Calculated properties

Task: estimate the r²SCAN+rVV10 result for RbCdCl<sub>2</sub>F (P4/mmm, #123).
Answer: electron mass (in the ab plane) 0.31 m_e and electron mass (along c) 0.44 m_e

Q: What does DFT (r2SCAN) give for TiNb<sub>2</sub>Ga (P4/mmm, #123)?
A: The formation energy is -0.29 eV per atom.

Q: What does DFT (r2SCAN) give for NbNi<sub>2</sub>Al<sub>8</sub> (Immm, #71) ((100)-plane biaxial strain: +4.5%) (remark: doubtful: the average over energy may be far from the value at the Fermi level itself, and can even change the other way)?
A: The density of states within about 0.4 eV of the Fermi level is 0.300 states/eV per atom.

Q: What does DFT (PBEsol) give for MgBeGe<sub>2</sub>P<sub>4</sub> (I-4, #82) (+2% biaxial strain parallel to (110), zero out-of-plane strain)?
A: The lowest optical phonon at the zone centre (negative if imaginary) is 115.2 cm⁻¹.

Task: estimate the DFT (r2SCAN) result for TmCo3B2 (No. 191).
Answer: mean spins with what they induce (Co) 0.37 μB

Q: What does DFT (r2SCAN) give for Ca<sub>4</sub>GeBi (C2/c, #15)?
A: The magnetisation is 0.023 T and the spin polarisation at Fermi level is -61 %.

Task: estimate the DFT (r2SCAN) result for sodium metaborate (R-3c, #167).
Answer: static dielectric constant 6.8

Task: estimate the DFT (PBEsol) result for Au<sub>2</sub>As (Immm, #71).
Answer: density 13.46 g/cm³, mean distance to the nearest neighbour 2.674 Å, lattice constant a 3.762 Å, lattice constant b 4.484 Å, lattice constant c 6.858 Å and mean distance from the Au site to its 9 nearest neighbours 2.844 Å

Q: What does DFT (r2SCAN) give for LaAg2In3 (C2/m)?
A: The electrons per atom (filled shells, In 5s) is 1.2, the band centre from the Fermi level (filled shells, In 5s) is -5.53 eV, the electrons per atom (filled shells, In 5p) is 2.1 and the band centre from the Fermi level (filled shells, In 5p) is -2.80 eV.

Q: What does DFT (r2SCAN) give for Cu<sub>5</sub>Ge (C2/m, #12)?
A: The interband ε2 (3 eV) is 9.1 and the interband ε2 (5 eV) is 6.9.

Q: What does DFT (r2SCAN) give for bismuth dioxide (P4<sub>2</sub>/mnm, #136)?
A: The absorption of a small sphere in water (400 to 700 nm) is 7.8 μm²/μm³ and the absorption of a small sphere in water (700 to 1350 nm) is 27 μm²/μm³.

Q: What does DFT (r2SCAN) give for Ti<sub>5</sub>FeZn<sub>4</sub> (P4/mmm, #123)?
A: The colour CIELAB (L*) is 78, the colour CIELAB (a*) is 0.00, the colour CIELAB (b*) is 4 and the colour CIELAB (C*) is 4.